Computed values

With r2SCAN, we obtain for orthorhombic ZnY2N [Cmcm, orthorhombic] a volume of the unit cell of 300.8 Å³ and a number of atoms in the cell of 16.

Calculations on Nb3N4 [I-43d] with r2SCAN yield a unit cell volume (28 atoms) of 276.4 Å³ and a volume per atom of 9.870 Å³.